Simulation summary

formula	space group	functional	formation energy [eV per atom]
C₆H₂₀N₂O₈P₂	P2₁/c, No. 14	r²SCAN+rVV10	-0.85